Calculated properties

Calculations on Ru₃Sr₄O₁₀ [I4/mmm] with r2SCAN meta-GGA yield a magnetic moment of 0.36 Bohr magnetons per atom.
Calculations on a neutral scandium vacancy defect in Al₂ZnSc [P4/mmm] with r2SCAN meta-GGA yield a M_tot(with vacancy) − M_tot(pristine) of 0.00 μ_B.